[r2SCAN meta-GGA] LiLuSiO4 [Pnma] (remark: without LO-TO splitting): highest optical phonon frequency at Γ = 1049 cm-1